Simulation summary

Ti2InB2 [P-6m2] by DFT-r2SCAN => conventional cell volume 64.55 Å³, number of atoms in the cell 5